Formula, Space group, Theory, Unit cell volume [Å³], Number of atoms in the cell
cerium tritelluride, "Cmcm, no. 63", revTPSS, 493.3, 16
Ti5Cu8Ga3, "Pm-3m, no. 221", DFT-r2SCAN, 217.3, 16